{"compound": "HfZnGaAl", "space_group": "Pmmm, No. 47", "method": "DFT-r2SCAN", "interband ε2 (3 eV)": 23, "interband ε2 (5 eV)": 12}
{"compound": "C11H16Cl3N5Pd", "space_group": "P-1, No. 2", "system": "Cl vacancy defect (Vac_Cl), site 2i at 0.33 0.46 0.28", "method": "r²SCAN+rVV10 with HSE06 band edges", "transition level above valence band (+1/0) [eV]": 1.33, "transition level below conduction band (+1/0) [eV]": 2.54, "transition level above valence band (0/-1) [eV]": 2.39, "transition level below conduction band (0/-1) [eV]": 1.48}
{"compound": "C14H24N2NiO15P4", "space_group": "C2/c, No. 15", "system": "+2% biaxial strain in the (001) plane, other dimensions held", "method": "DFT-r2SCAN", "magnetic moment [μB per atom]": 0.03}
{"compound": "Ca4Pd3Pt", "space_group": "P4/mmm", "method": "DFT-r2SCAN", "volume [Å³ per atom]": 21.3}
{"compound": "C6H10Ba2O12S2", "space_group": "P21/m", "method": "r²SCAN+rVV10", "field gradient Vzz (Ba) [×10²¹ V/m²]": 6.21, "field gradient's asymmetry (Ba)": 0.55, "quadrupole coupling size (Ba) [MHz]": 35.4, "highest NQR line (Ba) [MHz]": 18.6, "field gradient Vzz (S) [×10²¹ V/m²]": -2.32, "field gradient's asymmetry (S)": 0.41}
{"compound": "Rb2Ac2NpS6", "space_group": "C2/m", "method": "DFT-HSE06", "calculated band gap [eV]": 2.82}
{"compound": "LaScO3 (100) with a Ta (110) overlayer", "method": "r²SCAN+rVV10", "spacing [Å]": 1.41}
{"compound": "SrSiF", "space_group": "R-3m, No. 166", "method": "DFT-HSE06", "calculated band gap [eV]": 1.51}